Simulation summary

When ZrWSn2S8 (C2/m) is calculated with r2SCAN+D3(BJ)-ATM+SOC, the unit cell volume is 551.9 Å³ and the number of atoms in the cell is 24.